r2SCAN+rVV10 gives LaPtAu [No. 129] a conventional cell volume of 133.8 Å³, a number of atoms in the cell of 6 and a volume per atom of 22.30 Å³.
HSE predicts that green phase BaYb2CuO5 has a cell volume V of 477.7 Å³ and a number of formula units Z of 4.
GGA-PBE gives Mo3InTe3 [No. 176] a cell volume of 370.3 Å³, a number of formula units Z of 2 and a volume per atom of 26.45 Å³.
r²SCAN gives ordered PdSi0.25Ge0.75 [No. 6] a cell volume V of 126.5 Å³, a number of atoms in the cell of 8 and a volume per atom of 15.81 Å³.
HSE predicts that SrY2O4 [Fd-3m] has a volume of the conventional unit cell of 929.7 Å³ and a number of formula units Z of 8.
r²SCAN predicts that La4ZnSi [F-43m] has a cell volume V (Z = 16) of 2955 Å³.
HSE gives NdCuIn3 [No. 107] a volume of the conventional unit cell (10 atoms) of 234.2 Å³.
r²SCAN predicts that RuSi4P4 [No. 1] has a volume of the conventional unit cell (Z = 1) of 151.4 Å³ and a volume per atom of 16.82 Å³.
PBE+D3(BJ) predicts that Zn2In2S5 [No. 186] has a volume of the conventional unit cell (Z = 2) of 392.7 Å³.
GGA-PBEsol gives perovskite TiFeO3 [Pnma] a unit cell volume of 196.2 Å³ and a number of atoms in the cell of 20.
HSE predicts that CsCN3 [No. 2] has a cell volume V (20 atoms) of 403.2 Å³.
LDA predicts that Sc4RuPd2Zn [R-3m] has a unit-cell volume (hexagonal axes) of 397.5 Å³, a number of atoms in the cell of 24 and a volume per atom of 16.56 Å³.
r2SCAN+rVV10 predicts that VB [Pnma] has a cell volume V (Z = 4) of 71.68 Å³.
GGA-PBEsol gives Sr2SnGaSi [No. 6] a volume of the conventional unit cell (5 atoms) of 134.0 Å³.
r2SCAN+U+rVV10 gives CsTl2CuBr5 [I422] a volume of the unit cell of 1153 Å³, a number of formula units Z of 4 and a volume per atom of 32.04 Å³.
MACE-MPA-0+D3(BJ) (machine-learned potential) predicts that ordered Hg0.25Mg0.5Zn0.25S0.5Te0.5 [No. 1] has a volume of the unit cell (8 atoms) of 216.7 Å³.